Task: estimate the r²SCAN+D3(BJ) result for PbCl<sub>4</sub> (space group I-42m, no. 121) (under 3 GPa pressure).
Answer: lowest zone-centre optic mode frequency (negative when imaginary) 65.94 cm⁻¹

Task: estimate the r²SCAN result for Ti<sub>4</sub>TaAg<sub>3</sub> (space group P4/mmm, no. 123).
Answer: lowest zone-centre optic mode frequency (negative when imaginary) 50.40 cm⁻¹

Task: estimate the PET-OMAD-S+D3(BJ) (machine-learned potential) result for TiSiO<sub>4</sub> (space group Cmmm, no. 65).
Answer: lowest zone-centre optic mode frequency (negative when imaginary) 127.8 cm⁻¹, average lattice thermal conductivity at 300 K 30.31 W/m·K and average lattice thermal conductivity of the isotopically pure crystal at 300 K 30.63 W/m·K

Q: What does r²SCAN give for Sr<sub>2</sub>OI<sub>2</sub> (space group Ibam, no. 72) (under biaxial strain of +1% in the (100) plane)?
A: The lowest zone-centre optic mode frequency (negative when imaginary) is 43.99 cm⁻¹, the direction-averaged optical dielectric constant is 3.650 and the long-wavelength index of refraction (isotropic average) is 1.911.

Q: What does PBEsol+D3 give for cinnabar (HgS) (under biaxial strain of -0.8% in the (11-20) plane)?
A: The lowest zone-centre optic mode frequency (negative when imaginary) is 46.71 cm⁻¹.

Q: What does r²SCAN give for MgZrIrRh (space group F-43m)?
A: The lowest zone-centre optic mode frequency (negative when imaginary) is 156.4 cm⁻¹, the λ<sub>e</sub>-ph is 0.052 and the electronic mean free path ℓ at 300 K is 47.49 nm.

Task: estimate the PET-OMat-S (machine-learned potential) result for GaAl<sub>2</sub>B<sub>2</sub>Sb<sub>5</sub> (space group R3m, no. 160).
Answer: lowest zone-centre optic mode frequency (negative when imaginary) 37.39 cm⁻¹

Q: What does r²SCAN give for Rh2O3(II)-type Ga<sub>2</sub>O<sub>3</sub> (ε_[001] = -1%, uniaxial)?
A: The lowest zone-centre optic mode frequency (negative when imaginary) is 139.0 cm⁻¹.

Q: What does rigid-ion Morse (force field) give for SrCaZr<sub>2</sub>O<sub>6</sub> (space group Imm2, no. 44)?
A: The lowest zone-centre optic mode frequency (negative when imaginary) is 72.12 cm⁻¹.

Task: estimate the PBEsol result for AgGaGeSe<sub>4</sub> (space group I-4, no. 82) (ε_[100] = +2.4%, uniaxial).
Answer: lowest zone-centre optic mode frequency (negative when imaginary) 48.98 cm⁻¹

Q: What does HSE06 give for BaSr<sub>3</sub>O<sub>4</sub> (space group Pm-3m, no. 221) (under biaxial strain of -2% in the (001) plane)?
A: The lowest zone-centre optic mode frequency (negative when imaginary) is 35.24 cm⁻¹.

Task: estimate the PET-OMAD-S (machine-learned potential) result for Sn4STe3 (space group R-3m) (+2% uniaxial strain along [11-20]).
Answer: lowest zone-centre optic mode frequency (negative when imaginary) -27.43 cm⁻¹